First-principles data

La5P8Y3 (R-3m, rhombohedral) by r²SCAN+rVV10 => volume of the unit cell (hexagonal axes) 1238 Å³, number of atoms in the cell 48
CoNi2Pd3Ti6 (Cmmm, orthorhombic) by EAM (force field) (remark: doubtful: it relaxed to a cell whose proportions differ from the given one's by over 8%) => volume of the unit cell 370.2 Å³, number of atoms in the cell 24
AgAu2Sn (Cmc21, orthorhombic) by WC => volume of the unit cell 304.3 Å³, number of atoms in the cell 16
AsBr2CrV (P-3m1, trigonal) by r²SCAN+rVV10 => volume of the unit cell (Z = 2) 214.7 Å³
W2NiC2 (Imm2) by r2SCAN => volume of the unit cell (Z = 8) 419.6 Å³
Ca2CuGe4Zn11 (I4/mmm, tetragonal) by PET-OMat-S (machine-learned potential) => volume of the unit cell (36 atoms) 624.5 Å³, volume per atom 17.35 Å³
cubic perovskite F3NiTl by HSE06 => volume of the unit cell 69.80 Å³, number of atoms in the cell 5, volume per atom 13.96 Å³
GaNaO4V (I-4, tetragonal) by PBEsol => volume of the unit cell (14 atoms) 210.9 Å³, volume per atom 15.07 Å³
CuIn5Ni2 (Imm2, orthorhombic) by r²SCAN+rVV10 => volume of the unit cell 309.2 Å³, number of formula units Z 2
HfFePt2 (I4/mmm) by r2SCAN => volume of the unit cell 124.6 Å³, number of atoms in the cell 8
GeK4Se2SnTe2 (Pm, monoclinic) by r2SCAN => volume of the unit cell 378.3 Å³, number of formula units Z 1, volume per atom 37.83 Å³
LiAlSn2Sb4 (I-4) by r²SCAN+rVV10 => volume of the unit cell (Z = 2) 508.8 Å³
LaSe2Te2V (P-6m2, hexagonal) by PBE+D3(BJ) => volume of the unit cell (6 atoms) 163.4 Å³
CrLiSe2 (P63/mmc, hexagonal) by r2SCAN => volume of the unit cell 153.7 Å³, number of atoms in the cell 8
IrGa2Si2 (C2/m) by r2SCAN => volume of the unit cell (20 atoms) 316.6 Å³
β-hafnium nitride iodide by PBE+D3(BJ) => volume of the unit cell (hexagonal axes) 364.1 Å³, number of atoms in the cell 18, volume per atom 20.23 Å³